Computed values

niobium sulfide (NbS4) (C2/c, no. 15); r2SCAN+rVV10 and r2SCAN; electron polaron coupling constant α: 0.152; binding energy of the electron polaron: 5.1 meV; electron-polaron mass m_pol: 0.65 m₀; mean LO phonon frequency ωLO: 33 meV
coesite (SiO2) (C2/c); r2SCAN; electron polaron coupling constant α: 1.61; binding energy of the electron polaron: 169 meV; electron-polaron mass m_pol: 0.65 m₀; hole Fröhlich coupling constant: 4.56; h⁺ polaron binding energy: 503 meV; mean LO phonon frequency ωLO: 103 meV
magnesium gallium telluride (Mg2Ga2Te5) (P-3m1, no. 164); r2SCAN+rVV10 and r2SCAN; electron polaron coupling constant α: 0.368; binding energy of the electron polaron: 8.6 meV; electron-polaron mass m_pol: 0.12 m₀; hole Fröhlich coupling constant: 1.26; h⁺ polaron binding energy: 30 meV; mean LO phonon frequency ωLO: 23 meV
perovskite SrHfS3 (Pnma); r2SCAN; electron polaron coupling constant α: 1.69; binding energy of the electron polaron: 58 meV; electron-polaron mass m_pol: 0.77 m₀; hole Fröhlich coupling constant: 1.67; h⁺ polaron binding energy: 57 meV; hole polaron effective mass: 0.77 m₀
potassium niobium sulfide (K3NbS4) (Pnma, no. 62); r2SCAN+rVV10 and r2SCAN; electron polaron coupling constant α: 6.63; hole Fröhlich coupling constant: 5.32; h⁺ polaron binding energy: 121 meV; mean LO phonon frequency ωLO: 21 meV
rubidium zinc beryllium fluoride (RbZnBe3F9) (P-6c2, no. 188); r2SCAN; electron polaron coupling constant α: 4.55; binding energy of the electron polaron: 236 meV; electron-polaron mass m_pol: 2.0 m₀; mean LO phonon frequency ωLO: 48 meV
MgAl6O10 (Cm); r2SCAN; electron polaron coupling constant α: 2.36; binding energy of the electron polaron: 242 meV; mean LO phonon frequency ωLO: 100 meV
strontium lanthanum gallium oxide (Sr2LaGaO5) (Fmmm, no. 69); r2SCAN; electron polaron coupling constant α: 5.73; hole Fröhlich coupling constant: 5.03; h⁺ polaron binding energy: 263 meV; mean LO phonon frequency ωLO: 49 meV